crystal	symmetry	functional	electronic heat capacity coefficient γel [mJ/(mol K²)]
Ti6NbCN6	R3m	PBEsol with the coupling to phonons	23.48